- ZnTa2O6 in Pbcn: r2SCANh, of the electrons alone, at long wavelengths birefringence Δn 0.095, RI 2.105
- CaCdF4 in No. 141: r2SCAN, of the electrons alone, at long wavelengths birefringence Δn 0.002, RI 1.551
- ordered Mg0.25Hg0.25Zn0.5S in No. 121: r2SCANh, of the electrons alone, at long wavelengths birefringence Δn 0.019, RI 2.289
- ordered Mg0.4Hg0.2Zn0.4Se in No. 119: r2SCANh, of the electrons alone, at long wavelengths birefringence Δn 0.073, RI 2.396